formula	symmetry	functional	result
AgZnPS4	I-4	GGA-PBEsol	unit cell volume 299.0 Å³; number of atoms in the cell 14
ordered SrAg2Te1.5S0.5	Amm2	PET-MAD-S 1.6+D3(BJ) (machine-learned potential)	unit cell volume (20 atoms) 515.8 Å³; volume per atom 25.79 Å³
H4AsF	Cmc21	SevenNet-l3i5+D3(BJ) (machine-learned potential)	unit cell volume (24 atoms) 523.9 Å³
In4PSb3	P3m1	PET-OMat-S (machine-learned potential)	unit cell volume 271.8 Å³; number of formula units Z 1
ruthenium beryllium phosphide (RuBeP)	Pnma	GGA-PBEsol	unit cell volume (Z = 4) 134.0 Å³
ordered Mg0.5Zn0.5Se0.75Te0.25	Cm	revPBE	unit cell volume (16 atoms) 455.0 Å³
tantalum vanadium nitride (TaVN2)	P-6	r2SCAN+SOC	unit cell volume 125.3 Å³; number of atoms in the cell 12
FePtNiCu	I-4m2	MACE-MPA-0 (machine-learned potential)	unit cell volume 102.2 Å³; number of formula units Z 2; volume per atom 12.78 Å³
beryllium magnesium telluride (BeMg3Te4)	P-43m	r2SCAN+D3(BJ)-ATM	unit cell volume 242.5 Å³; number of formula units Z 1
SrGaBO4	Pnma	MACE-MPA-0 (machine-learned potential)	unit cell volume 337.5 Å³; number of atoms in the cell 28
magnesium mercury sulfide (MgHg2S3)	Cc	HSE06 hybrid DFT	unit cell volume (Z = 4) 596.0 Å³
MgTiTeO6	P42nm	r2SCAN+U	unit cell volume (Z = 2) 194.4 Å³
Sr2MgBN3	P4/mmm	DFT-LDA	unit cell volume (Z = 1) 105.7 Å³
LaScO2Te	I4mm	DFT-LDA	unit cell volume (10 atoms) 181.6 Å³
GaVSe4	P1	GGA-PBEsol	unit cell volume 484.1 Å³; number of atoms in the cell 24
ordered Na1.5Li1.5MnCO7P	P1	r2SCAN+U	unit cell volume 292.0 Å³; number of atoms in the cell 26; volume per atom 11.23 Å³
HfZn2	P6/mmm	TM	unit cell volume 48.62 Å³; number of atoms in the cell 3; volume per atom 16.21 Å³
double perovskite Cs2AgInBr6	Fm-3m	TPSS	unit cell volume (40 atoms) 1393 Å³
ruthenium oxide (Ru2O5)	C2/c	r2SCAN meta-GGA	unit cell volume (28 atoms) 296.0 Å³
FeCo4Ga	C2/m	r2SCAN meta-GGA	unit cell volume (Z = 2) 137.8 Å³
PdNiAuIn2	P3m1	r2SCAN+rVV10	unit cell volume (Z = 1) 88.64 Å³; volume per atom 17.73 Å³
Bi4SeTe5	Imm2	GGA-PBEsol	unit cell volume 630.7 Å³; number of formula units Z 2; volume per atom 31.54 Å³
intermetallic CrAu5	Cmmm	PET-OMat-S (machine-learned potential)	unit cell volume 209.6 Å³; number of formula units Z 2; volume per atom 17.47 Å³
ε-FeSi	P213	GGA-PBEsol	unit cell volume 86.51 Å³; number of formula units Z 4